Computed values

We ran r2SCAN on tetragonal Fr$_{4}$Na$_{4}$SeTe$_{3}$ [I4mm] and found that its cell volume V is 964.8 Å³ and its number of atoms in the cell is 24.
We ran r2SCAN on orthorhombic aluminum tantalate (AlTaO$_{4}$) [Cmc2$_{1}$] and found that its cell volume V is 284.7 Å³ and its number of formula units Z is 4.
When orthorhombic GaIn$_{2}$P$_{3}$ [Imm2] is calculated with PBE+D3, the cell volume V (Z = 2) is 289.2 Å³.
When rhombohedral AlAs$_{2}$Ga [R3m] is calculated with PET-MAD-S 1.6 (machine-learned potential), the cell volume V (hexagonal axes) is 548.7 Å³ and the number of formula units Z is 6.
When PbSn2S2Te [Cmc21] is calculated with r2SCAN, the cell volume V (24 atoms) is 759.6 Å³.
We ran PET-MAD-S 1.6 (machine-learned potential) on tetragonal vanadium digermanide (VGe$_{2}$) [I4/mmm] and found that its cell volume V is 85.84 Å³ and its number of atoms in the cell is 6.
When half-Heusler TiPtGe [F-43m] is calculated with MS2, the cell volume V (Z = 4) is 208.3 Å³.
When rhombohedral AgCsF$_{2}$ [R$\bar{3}$m] is calculated with PBEsol+U, the cell volume V (hexagonal axes) is 227.7 Å³ and the number of formula units Z is 3.
When Mg2CdZnO4 [P4mm] is calculated with PBE+D2, the cell volume V is 86.39 Å³ and the number of atoms in the cell is 8.
When orthorhombic BaMn$_{2}$O$_{4}$ [Pbcm] is calculated with r2SCAN+U+rVV10, the cell volume V (Z = 4) is 365.7 Å³.
When aluminum nitride (AlN) is calculated with PBE, the cell volume V is 42.58 Å³ and the number of atoms in the cell is 4.
When Li2NiO2 [P-3m1] is calculated with PBEsol, the cell volume V is 41.09 Å³, the number of formula units Z is 1 and the volume per atom is 8.219 Å³.
When trigonal Se$_{4}$SnV [P$\bar{3}$m1] is calculated with PBE+D3(BJ), the cell volume V is 134.1 Å³ and the number of formula units Z is 1.
We ran r2SCAN+rVV10 on tetragonal CdRb$_{2}$Se$_{4}$Si [I$\bar{4}$2m] and found that its cell volume V (16 atoms) is 457.8 Å³ and its volume per atom is 28.61 Å³.
When trigonal GeSi$_{5}$ [P3m1] is calculated with PBE, the cell volume V (Z = 1) is 125.6 Å³.
When tetragonal AgAl$_{2}$Cu [P4mm] is calculated with PET-OMat-S (machine-learned potential), the cell volume V (Z = 1) is 61.39 Å³.